| compound | space group | theory | remark | result |
|---|---|---|---|---|
| Ba5W2O11 | Immm | r²SCAN+rVV10 | - | unit cell volume 581.8 Å³; number of formula units Z 2 |
| rubidium yttrium tin sulfide Rb3Y3SnS8 | R-3m | r²SCAN+rVV10 | - | volume of the conventional unit cell (hexagonal axes, Z = 3) 1266 Å³; volume per atom 28.13 Å³ |
| C13H16AgBrN2 | P-1 | r²SCAN+rVV10 | - | unit cell volume (Z = 2) 667.3 Å³; volume per atom 10.11 Å³ |
| niobium molybdenum oxide Nb2Mo3O14 | C2 | HSE06 | - | cell volume 825.4 Å³; number of atoms in the cell 38 |
| C2H2N2S2 | Pbca | LDA | - | unit cell volume (64 atoms) 819.4 Å³; volume per atom 12.80 Å³ |
| BaAgZn2 | R3m | PBEsol | - | volume of the unit cell (hexagonal axes, Z = 3) 296.3 Å³ |
| CaCuAl | I4/mmm | PBEsol | - | conventional cell volume (Z = 4) 252.4 Å³ |
| yttrium zinc tin oxide Y2ZnSnO6 | C2/m | LDA | - | unit cell volume (20 atoms) 236.7 Å³ |
| CaMn3SiGe3O12 | R-3 | HSE06 | not the ground state | volume of the conventional unit cell (hexagonal axes, Z = 3) 574.7 Å³ |
| K2Pb2AsSb | P3m1 | MACE-MPA-0 (machine-learned potential) | - | unit cell volume 221.9 Å³; number of atoms in the cell 6; volume per atom 36.98 Å³ |
| intermetallic ZrPtAl | P-62m | HSEsol | - | cell volume V (9 atoms) 155.9 Å³ |
| Ag2RuTaO6 | R-3 | r2SCAN | - | unit cell volume (hexagonal axes, 30 atoms) 348.9 Å³ |